First-principles data

trigonal AsNiO3 (space group P-31m) | HSE06 | formation energy from the elements -1.30 eV per atom
LiTbSe2 (space group R-3m), (0001) surface, ending in half a plane of Li over Se | r2SCAN | surface relaxation Δz of the outer Li atoms (relative to the slab center, outward positive) -0.69 Å
orthorhombic C5H6IN3O2 (space group P212121) | r²SCAN+rVV10 | formation energy from the elements -0.15 eV per atom
Sr8RuRhO12 (space group R-3) | r2SCAN | magnetic moment per atom 0.14 Bohr magnetons per atom